Task: estimate the r²SCAN result for trigonal YMgNi₂Ga₂ in P3̄m1.
Answer: formation energy per atom -0.50 eV/atom

Task: estimate the r2SCAN+rVV10 result for monoclinic ZrTi₂S₂Se₄ in C2.
Answer: modulus of rigidity (Hill average) 24.88 GPa, E_Hill 60.79 GPa and Poisson's ratio from the Hill-averaged bulk and shear moduli 0.222

Q: What does r²SCAN give for a neutral O vacancy in anti-CdI2-type Ti2O in P-3m1 (O-rich)?
A: The formation energy E_f is 5.79 eV.

Q: What does r²SCAN give for ilmenite NaBiO₃ in R3̄?
A: The high-frequency relative permittivity is 4.01, the ionic part of the relative permittivity is 5.58, the optical index n is 2.00, the double refraction is 0.368, the reflectance in the transparent region below the gap is 0.112 and the electronic dipole polarizability is 8.56 Å³ per formula unit.

Q: What does r²SCAN give for D019 WCo₃?
A: The volumetric mass density is 13.02 g/cm3, the energy relative to competing phases is 88 meV atom⁻¹, the cohesive energy is 5.45 eV/atom and the DOS(E_F) is 0.67 per eV per atom.

Q: What does r²SCAN give for LaPd2GeP in I4mm?
A: The V/N is 18.5 Å3/atom.

Q: What does HSE give for trigonal AgPtSbO₆ in P3̄1c?
A: The calculated E_gap is 0.61 eV.

Q: What does r²SCAN give for orthorhombic Sr₂Ga₃Al in Fmmm?
A: The mean atoms-in-molecules (AIM) charge on Sr is 1.38 e, the mean atoms-in-molecules (AIM) charge on Ga is -1.12 e and the mean atoms-in-molecules (AIM) charge on Al is 0.60 e.

Q: What does a thermal average over PBEsol's bands (fitted to HSE06's, with spin-orbit coupling) give for Cd3BeS4 in I-42m?
A: The hole conductivity effective mass (HSE06 bands) is 0.991 mₑ.

Task: estimate the GGA-PBEsol result for tetragonal Be₂SnGeAs₄ in I4̄ (-1% biaxial strain in the (001) plane) (remark: without LO-TO splitting).
Answer: highest Γ-point phonon frequency 567 cm⁻¹

Task: estimate the r²SCAN result for tetragonal TiFeAl₅ in P4/mmm.
Answer: formation energy per atom -0.32 eV/atom

Q: What does r²SCAN give for hexagonal Sr₂Sn₃O₈ in P6₃mc?
A: The rms atomic displacement of strontium per Cartesian direction at 0 K is 0.040 Å, the rms atomic displacement of tin per Cartesian direction at 0 K is 0.032 Å and the rms atomic displacement of oxygen per Cartesian direction at 0 K is 0.056 Å.

Q: What does r2SCAN+rVV10 with HSE06 band edges give for a film of hexagonal WN(0001) on antifluorite Na₂Te(111), fit 2 (remark: this method failed a lab check: a barrier's change between two metals on one substrate)?
A: The φ_Bn is 0.0386 eV and the φ_Bp is 2.68 eV.

Task: estimate the r2SCAN+rVV10 shifted to the HSE06 gap result for Rb3NaAg2Bi2 in Pm.
Answer: calculated absorption edge offset above E_g 0.44 eV, optical absorption edge at 10 μm⁻¹ (direct transitions only) 1.90 eV, optical absorption coefficient for vertical transitions at a wavelength of 589 nm 27 per μm and theoretical maximum power conversion efficiency of a 0.5 μm thick solar cell from direct absorption 21.6 %

Q: What does r2SCAN+rVV10 give for Rb3PuCl6 in P21/c?
A: The E_above_hull is 35 meV atom⁻¹, the cohesive energy is 3.80 eV/atom, the volumetric mass density is 3.49 g/cm3 and the DFT+SOC formation energy is -2.384 eV/atom.

Q: What does optPBE-vdW give for boron-site selenium in hexagonal Pt₃B in P6₃22 (1 in 6)?
A: The average DOS within approximately ±0.4 eV of the Fermi level is 0.540 states/eV per atom.

Q: What does HSE06+SOC give for electron transport in rhombohedral BiSbTe₂S in R3m?
A: The peak thermoelectric power factor per relaxation time at 600 K for a thermopower magnitude of 100 μV/K or more is 6.3 ×10¹⁰ W/(m K² s) and the peak thermoelectric power factor per relaxation time at 900 K for a thermopower magnitude of 100 μV/K or more is 14 ×10¹⁰ W/(m K² s).

Q: What does r²SCAN give for tetragonal Hf₃Ru₂Zn in P4/mmm?
A: The interband contribution to ε_2 at 0.5 eV is 45, the interband contribution to ε_2 at 0.75 eV is 35, the interband contribution to ε_2 at 1 eV is 30, the interband contribution to ε_2 at 1.25 eV is 26, the interband contribution to ε_2 at 1.5 eV is 31 and the interband contribution to ε_2 at 2 eV is 25.

Q: What does r²SCAN give for triclinic Tb₂Cu(SO₄)₂(TeO₃)₂ in P1̄?
A: The stiffness coefficient c45 is 6.7 GPa, the stiffness coefficient c46 is -3.4 GPa and the stiffness coefficient c56 is 2.8 GPa.

Q: What does PBE0 give for silicon-site titanium next to a silicon antisite on the nitrogen site in β-Si₃N₄ (remark: some electrons of Si_N–Ti_Si(-3) may be the host's own; some electrons of Si_N–Ti_Si(-4) may be the host's own; Si_N–Ti_Si(-4) may not be converged)?
A: The charge-state transition level (4−/3−) referenced to the VBM is 5.92 eV.

Q: What does r2SCAN+rVV10 with HSE06 band edges give for sulfur-site bromine in monoclinic Rb₆InP₃S₁₄ in C2/c (site 8f at 0.07 0.05 0.35, in the growth that favours it most)?
A: The formation energy at the VBM for charge state +1 is 0.03 eV, the formation energy at the VBM for charge state 0 is 1.56 eV and the formation energy at the VBM for charge state -1 is 3.37 eV.

Task: estimate the HSE result for aluminum-site chromium in orthorhombic Ca₂Al₂O₅ in Ima2 (site 4a at 0 0 0.49).
Answer: charge-state transition level (0/+) referenced to the VBM 1.08 eV, charge-state transition level (0/+) under the CBM 4.27 eV, charge-state transition level (−/0) referenced to the VBM 4.24 eV and charge-state transition level (−/0) under the CBM 1.11 eV

Q: What does PBEsol+DMFT at 600 K with a fixed double counting, paramagnetic give for Ti3NbIn2C2 in P3m1 (double counting: fixed, bands: pbesol, kelvin: 600)?
A: The DMFT gap in the paramagnetic phase is 0.0 eV, the DFT+DMFT mass enhancement factor is 1.10, the DMFT-calculated electronic heat capacity coefficient per f.u. is 5.5 mJ/(mol K²), the maximum persistent local magnetic moment along one axis in the paramagnetic state (DMFT) is 0.10 Bohr magnetons and the max. local √⟨m_z²⟩ (DMFT) is 1.70 Bohr magnetons.

Q: What does r²SCAN give for orthorhombic Hf₅Ru₆Zn in Immm?
A: The interband contribution to ε_2 at 3 eV is 19 and the interband contribution to ε_2 at 5 eV is 14.